- Ag2HgGeTe4 (I-42m), temperature: 300: r²SCAN+rVV10 share of the heat-carrying phonons' scattering that is by four-phonon collisions at 300 K by the Boltzmann equation in r2SCAN 33.6 %, free path beyond which half of the heat is carried at 300 K by the Boltzmann equation in r2SCAN 15.2 nm
- In2Ti2O7 (#12): DD-r²SCANH with spin-orbit coupling excess of the least direct gap over the band gap by DD-r2SCANH 0.01 eV
- CeMg2P2 (#164): r2SCAN states at the Fermi level per eV per atom of its element (Ce 5d) 0.94, states at the Fermi level per eV per atom of its element (Ce 4f) 0.68, states at the Fermi level per eV per atom of its element (P 3p) 0.076
- C10H13O11Pr (#2): r²SCAN+rVV10 (remark: 4f levels left out) energy above hull 122 meV/atom, density 2.28 g/cm³
- SrPtSn2Ge (#107): r2SCAN bulk modulus 75 GPa
- strontium selenite (#11), substitutional Cl on the O site, 2e site (0.83, 0.25, 0.89): r²SCAN with HSE06 band edges zero phonon line (hole capture at charge 0) 2.96 eV, relaxation energy (hole capture at charge 0) 1.82 eV, mean phonon energy (hole capture at charge 0) 35 meV, lower bound on the Huang Rhys factor (hole capture at charge 0) 51.7, classical barrier to nonradiative capture (hole capture at charge 0) 0.18 eV, emission peak if radiative (hole capture at charge 0) 1.14 eV
- Sb8Se3S9 (#2), native S interstitial: r²SCAN+rVV10 with HSE06 band edges (remark: further charges may be stable) transition level above valence band (+4/0) 0.42 eV, transition level below conduction band (+4/0) 1.26 eV, transition level above valence band (0/-2) 1.10 eV, transition level below conduction band (0/-2) 0.58 eV
- MgVRhIr (P4mm): r2SCAN site moments (V) 0.78 μB
- Sc5PdSi4 (#123): HSE12+SOC volume 18.0 Å³/atom
- TiSn7O16 (#71), substitutional Al on the Ti site: r²SCAN with HSE06 band edges (remark: further charges may be stable) zero phonon line (electron capture at charge 0) 2.45 eV, relaxation energy (electron capture at charge 0) 1.05 eV, mean phonon energy (electron capture at charge 0) 60 meV, lower bound on the Huang Rhys factor (electron capture at charge 0) 17.4, classical barrier to nonradiative capture (electron capture at charge 0) 0.46 eV, emission peak if radiative (electron capture at charge 0) 1.40 eV
- HNiSe2 (#31): rev-vdW-DF2 energy of formation -0.15 eV/atom
- PrBiCu2O2Se2 (P4mm): r2SCAN quadrupole coupling size (Cu) 6.48 MHz, highest NQR line (Cu) 3.66 MHz, field gradient Vzz (O) -5.01 ×10²¹ V/m², field gradient's asymmetry (O) 0.97, quadrupole coupling size (O) 3.10 MHz, highest NQR line (O) 0.824 MHz
- Cs2PbCl2At2 (#139), -2% uniaxial strain parallel to [110]: B3LYP calculated band gap 3.45 eV
- amorphous SiO2 covered by W3Lu: r2SCAN (remark: a learned potential made the glass) effective work function 3.476 eV, work function of the parted electrode 3.029 eV
- NbP(001)/AuSn(10-11): r²SCAN+rVV10 shortest distance across 2.76 Å
- Ba3Ga2N4 (Pnna), electrons: r²SCAN + spin-orbit coupling highest power factor over relaxation time (300 K) 2.7 ×10¹⁰ W/(m K² s), highest power factor over relaxation time (600 K) 7.2 ×10¹⁰ W/(m K² s), highest power factor over relaxation time (900 K) 11 ×10¹⁰ W/(m K² s)
- LaAgP4O12 (#14): r2SCAN electron Frohlich coupling 3.08, electron polaron binding 177 meV, electron polaron mass 1.2 m_e, mean longitudinal polar phonon 55 meV
- Fe3Ru (#59): r2SCAN states at the Fermi level per eV per atom of its element (Fe 3d) 0.73, states at the Fermi level per eV per atom of its element (Ru 4d) 1.03
- NdS(100)/AgGaS2(101): r²SCAN+rVV10 (remark: this method failed a lab check: work of separation) work of separation 1.24 J/m²
- SrSeF (#71): r2SCAN states at the Fermi level 0.074 per eV per atom
- AgBi3O2(PO4)2 (#1): r2SCAN bulk over shear modulus 2.21, longitudinal sound speed 3.70 km/s, transverse sound speed 1.96 km/s, mean sound speed 2.19 km/s, Debye temperature 270 K, minimum lattice thermal conductivity 0.73 W/(m K)
- V3SbO10 (#1), gap: HSE06, wavelength: 248, period: 100, width: 30, height: 150: r²SCAN with the gap of HSE06, with independent particles film's refractive index n at 248 nm 2.74, film's extinction coefficient k at 248 nm 1.73
- Ba2GaTiS5 (#36): r²SCAN+rVV10 energy of formation -1.81 eV/atom
- BeLiAgGeS4 (#82): HSE06 (remark: without LO-TO splitting) top optical phonon 560 cm-1
- C10H16O10Zn (P-1): r²SCAN+rVV10 hole mass (at 5° from a) 2.9 m_e, hole mass (along b) 9.5 m_e
- RbCu2ZrCl8 (P-1): HSE06 sizes of the largest moments within atomic spheres (Cu) 0.35 μB
- CsGaSb2 (#15): r²SCAN+rVV10 energy above hull 26 meV/atom, cohesive energy 2.76 eV/atom, density 5.29 g/cm³, formation energy with spin-orbit coupling -0.410 eV/atom
- Lu2O3(110)/ferroelectric orthorhombic HfO2(110) interface: r²SCAN+rVV10 with HSE06 band edges valence offset (film less substrate) -0.0295 eV, conduction offset (film less substrate) -0.354 eV
- SrScPt (#129): r2SCAN quadrupole coupling size (Sc) 11.1 MHz, highest NQR line (Sc) 2.39 MHz
- Mg2SiSe4 (Fd-3m): r²SCAN+D3(BJ) lowest optical phonon at the zone centre (negative if imaginary) 75.32 cm⁻¹, birefringence (extraordinary less ordinary index) 0.000
- CaLa2Ag (#71): r2SCAN plasma frequency 3.19 eV, rms Fermi velocity 3.10 ×10⁵ m/s, resistivity times mean free path 16.7 ×10⁻¹⁶ Ω m², lowest plasma frequency 2.66 eV, highest plasma frequency 3.96 eV, resistivity times mean free path along best axis 12.2 ×10⁻¹⁶ Ω m²
- Li2CdGeBr6 (#146): r²SCAN+rVV10 mean electron mass 1.00 m_e